Calculated properties

[DFT-PBEsol] BaPd2PAs in P4mm: unit cell volume = 103.6 Å³, number of atoms in the cell = 5
[DFT-HSE06] FeAlCrO4 in Imma: unit cell volume = 280.8 Å³, number of formula units Z = 4
[DFT-r2SCAN] Ag2Mn2NpS6 in C2/m: unit cell volume = 456.7 Å³, number of atoms in the cell = 22, volume per atom = 20.76 Å³
[PET-OMat-S (machine-learned potential)] Ti3VSi4 in Pmmm: unit cell volume = 113.9 Å³, number of formula units Z = 1
[DFT-PBEsol] SbAgSe2 in R-3m: unit cell volume (hexagonal axes, 12 atoms) = 273.5 Å³, volume per atom = 22.79 Å³
[PET-MAD-S 1.6+D3(BJ) (machine-learned potential)] ordered BiSbSe1.5Te1.25S0.25 in Pm: unit cell volume = 602.6 Å³, number of atoms in the cell = 20
[PET-OMAD-S (machine-learned potential)] TaVH in Cm: unit cell volume = 66.28 Å³, number of formula units Z = 2
[MACE-MPA-0 (machine-learned potential)] LiAg2 in P-62m: unit cell volume (Z = 3) = 152.0 Å³
[PET-OMAD-S+D3(BJ) (machine-learned potential)] KAuCl4 in I4/mcm: unit cell volume (24 atoms) = 636.2 Å³, volume per atom = 26.51 Å³
[MACE-MPA-0 (machine-learned potential)] V2MoO6 in P-31m: unit cell volume = 98.35 Å³, number of formula units Z = 1
[vdW-DF] NbPt2 in I4/mmm: unit cell volume (6 atoms) = 102.6 Å³, volume per atom = 17.11 Å³
[PET-OMAD-S (machine-learned potential)] TaVB4 in P6/mmm: unit cell volume = 50.22 Å³, number of atoms in the cell = 6, volume per atom = 8.370 Å³
[DFT-r2SCAN] Th3C2O in Immm: unit cell volume = 220.9 Å³, number of atoms in the cell = 12
[HSE06+D3] In2P2Se3S5 in Cm: unit cell volume (24 atoms) = 549.6 Å³
[PBE+D3(BJ)] KCaCO3F in P-6m2: unit cell volume (7 atoms) = 100.5 Å³
[TPSS] Zr3Zn in Pm-3n: unit cell volume = 162.5 Å³, number of formula units Z = 2, volume per atom = 20.32 Å³
[DFT-HSE06] V9Ti2Re in Cmmm: unit cell volume = 330.1 Å³, number of atoms in the cell = 24
[r2SCAN+rVV10] CsPd6Te2 in P4/mmm: unit cell volume = 198.2 Å³, number of atoms in the cell = 9
[DFT-PBE] FePt2Ag in C2/m: unit cell volume (Z = 2) = 123.0 Å³
[PET-OMat-S (machine-learned potential)] MoNb in P4/mmm: unit cell volume (Z = 1) = 34.67 Å³
[r2SCAN+rVV10] MnHfO4 in P2/c: unit cell volume = 120.8 Å³, number of atoms in the cell = 12
[r2SCAN+SOC] LaZrCu2Sb2 in P-3m1: unit cell volume (6 atoms) = 131.1 Å³, volume per atom = 21.84 Å³
[DFT-r2SCAN] Li6OCl4 in R-3c: unit cell volume (hexagonal axes, 66 atoms) = 998.6 Å³
[DFT-r2SCAN] In4NAsSb2 in P3m1: unit cell volume = 225.9 Å³, number of formula units Z = 1
[DFT-PBE] Ce3Ni2Si8 in Cmmm: unit cell volume (26 atoms) = 448.5 Å³
[PBE+D4] zinc blende SiC: unit cell volume (Z = 4) = 82.13 Å³
[DFT-r2SCAN] LaGe3 in Cmcm: unit cell volume (16 atoms) = 371.7 Å³
[DFT-PBE] Hf4MoPd in P4/mmm: unit cell volume (6 atoms) = 117.2 Å³, volume per atom = 19.53 Å³
[r2SCAN+rVV10] Sc6Cr2InS3 in C2/m (remark: not the ground state): unit cell volume (Z = 2) = 480.9 Å³, volume per atom = 20.04 Å³
[r2SCAN+U] Li4Fe3AlO8 in R-3m: unit cell volume (hexagonal axes) = 426.2 Å³, number of atoms in the cell = 48
[DFT-r2SCAN] Al4PN3 in P-43m: unit cell volume = 100.5 Å³, number of atoms in the cell = 8, volume per atom = 12.57 Å³
[r2SCAN+rVV10] δ-Er2S3 in P21/m: unit cell volume (Z = 6) = 683.4 Å³